First-principles data

At the isotropic Eliashberg theory in r²SCAN level, Ag2Sr3Li5 [P4/mbm] shows a superconducting critical temperature Tc (isotropic Migdal–Eliashberg, r2SCAN, with any spin–orbit coupling correction) of 0.0 K.